First-principles data

At the r2SCAN+rVV10 level, GeTeSe in P1 shows a band center ε_5p − E_VBM of occupied Te states of -2.67 eV, a number of electrons in occupied 4p states per Se atom of 4.4 and a band center ε_4p − E_VBM of occupied Se states of -3.06 eV.
At the r2SCAN+rVV10 level, CsRbSnTeS₂ in C2/m shows a band center ε_3p − E_VBM of occupied S states of -1.89 eV.
At the r2SCAN meta-GGA level, Ag2Ga2Se3S in C2 shows a band center ε_4p − E_VBM of occupied Se states of -2.80 eV, a number of electrons in occupied 3p states per S atom of 4.7 and a band center ε_3p − E_VBM of occupied S states of -3.33 eV.
At the r2SCAN+rVV10 level, Cs₂Th₂SnTe₆ in C2/m shows a band center ε_5s − E_VBM of occupied Sn states of -5.19 eV, a number of electrons in occupied 5p states per Sn atom of 1.8, a number of electrons in occupied 5s states per Te atom of 1.7, a band center ε_5s − E_VBM of occupied Te states of -10.18 eV, a number of electrons in occupied 5p states per Te atom of 4.6 and a band center ε_5p − E_VBM of occupied Te states of -1.63 eV.
At the r2SCAN+rVV10 level, Pb₂CdBr₆ in P-3 shows a band center ε_4p − E_VBM of occupied Br states of -1.59 eV.
At the r2SCAN+U+rVV10 level, TlFeBr₃ in Pnma shows a band center ε_4p − E_VBM of occupied Br states of -2.14 eV.
According to r2SCAN meta-GGA, K₃ScCr₂Se₆ in C2/m has a band center ε_4p − E_VBM of occupied Se states of -2.26 eV.
At the r2SCAN+rVV10 level, In₃PTe₃ in Pmn2₁ shows a band center ε_5s − E_VBM of occupied Te states of -11.32 eV, a number of electrons in occupied 5p states per Te atom of 4.3 and a band center ε_5p − E_VBM of occupied Te states of -2.82 eV.
According to r2SCAN+rVV10, C₁₈H₁₃Br₂Cl in C2 has a band center ε_3p − E_VBM of occupied Cl states of -3.33 eV.
At the r2SCAN meta-GGA level, NaLiTlSb in F-43m shows a band center ε_5p − E_VBM of occupied Sb states of -1.40 eV.
At the r2SCAN+rVV10 level, ThHTeI in R3m shows a band center ε_5s − E_VBM of occupied Te states of -9.58 eV, a number of electrons in occupied 5p states per Te atom of 4.3, a band center ε_5p − E_VBM of occupied Te states of -1.05 eV, a number of electrons in occupied 5p states per I atom of 5.1 and a band center ε_5p − E_VBM of occupied I states of -2.79 eV.
At the r2SCAN meta-GGA level, Li₅SbS₃I₂ in Pnnm shows a band center ε_5p − E_VBM of occupied I states of -1.52 eV.
At the r2SCAN+rVV10 level, CsMnNpS₃ in P2₁/m shows a band center ε_5f − E_VBM of occupied Np states of -0.80 eV, a number of electrons in occupied 3p states per S atom of 4.8 and a band center ε_3p − E_VBM of occupied S states of -3.61 eV.
According to r2SCAN+U, Rb₂CeInBr₆ in P2₁/c has a band center ε_5s − E_VBM of occupied In states of -2.43 eV, a number of electrons in occupied 5p states per In atom of 0.8, a number of electrons in occupied 4p states per Br atom of 5.5 and a band center ε_4p − E_VBM of occupied Br states of -2.29 eV.
At the r2SCAN+rVV10 level, BaSnP₂ in C2/c shows a band center ε_3p − E_VBM of occupied P states of -1.88 eV.
At the r2SCAN+rVV10 level, Rb₂NaInAs₂ in Ibam shows a band center ε_4s − E_VBM of occupied As states of -9.51 eV, a number of electrons in occupied 4p states per As atom of 4.3 and a band center ε_4p − E_VBM of occupied As states of -1.27 eV.